We ran r2SCAN on Mg2LaCa2 (space group Cmcm, no. 63) and found that its E above hull is 54 meV atom⁻¹, its atomization energy per atom is 2.35 eV atom⁻¹, its DOS at the Fermi level is 0.78 per eV per atom, its band value of the electronic specific heat coefficient is 9.25 mJ/(mol K²) and its ρ_calc is 2.64 g/cm^3.

When amorphous Si72Ba28 oxide is calculated with r2SCAN+rVV10 (remark: a learned potential made the glass), the vibrational entropy (300 K) is 2.20 k_B per atom and the zero point energy EZP is 90.7 meV atom⁻¹.

When the (100) facet of FeB (space group Cmcm, no. 63) (film thickness 4.2 Å) is calculated with PBEsol+DMFT, the Sommerfeld parameter γ is 18.340 mJ/(mol K²).

We ran r2SCAN on Ru3PuBa4O12 (space group R-3m, no. 166) and found that its E above hull is 0.0 meV atom⁻¹, its atomization energy per atom is 5.60 eV atom⁻¹, its DOS at the Fermi level is 0.18 per eV per atom, its band value of the electronic specific heat coefficient is 8.4 mJ/(mol K²), its ρ_calc is 7.36 g/cm^3 and its formation energy per atom including spin-orbit coupling is -2.395 eV atom⁻¹.

When SiTeS (space group I2_12_12_1, no. 24) is calculated with PET-OMAD-S (machine-learned potential), the mean coefficient of linear thermal expansion at room temperature is -8.772 ppm/°C, the thermodynamic Grüneisen parameter γth at room temperature is -0.355, the isobaric heat capacity Cp at room temperature is 66.00 J/(mol K) and the S_298.15 is 97.68 J/(mol K).

We ran PBEsol+DMFT on Zn2Rh3Ba (space group P6/mmm, no. 191) (under biaxial strain of -2.4% in the (0001) plane) and found that its Sommerfeld parameter γ is 13.584 mJ/(mol K²).

When IrMoTi2 (space group Fm-3m, no. 225) is calculated with r2SCAN, the lowest optical-branch frequency at the BZ center (negative for an imaginary mode) is 176.5 cm-1, the mean coefficient of linear thermal expansion at room temperature is 6.619 ppm/°C, the thermodynamic Grüneisen parameter γth at room temperature is 1.708, the isobaric heat capacity Cp at room temperature is 94.76 J/(mol K) and the S_298.15 is 115.08 J/(mol K).

We ran r2SCAN+U on FeZnGd2O6 (space group R-3, no. 148) and found that its E above hull is 80 meV atom⁻¹, its DOS at the Fermi level is 0.14 per eV per atom, its band value of the electronic specific heat coefficient is 3.3 mJ/(mol K²) and its ρ_calc is 7.78 g/cm^3.

When Al4AgCo3 (space group P3m1, no. 156) (keeping the Co3CuAl4 lattice) is calculated with PBEsol+DMFT, the Sommerfeld parameter γ is 45.896 mJ/(mol K²).

When NbAlO4 (space group Pbcn, no. 60) is calculated with r2SCAN, the vibrational entropy at 50 K is 2.4 J/(mol K), the vibrational entropy at 100 K is 13.2 J/(mol K), the vibrational entropy at 200 K is 48.0 J/(mol K), the vibrational entropy at 298 K is 84.6 J/(mol K), the vibrational entropy at 600 K is 169.8 J/(mol K) and the vibrational entropy at 1000 K is 241.8 J/(mol K).

When Cu2SiS3 (space group Cc, no. 9) is calculated with a learned potential, quasi-harmonic to first order, at constant pressure, without any electrons' part, on a structure that the potential relaxed and DFT didn't, the heat capacity at constant pressure at 300 K by a learned potential is 130.8 J/(mol K).

We ran PBEsol+DMFT on 1T-TiTe2 (+1.5% uniaxial deformation along [1-100]) and found that its Sommerfeld parameter γ is 3.729 mJ/(mol K²).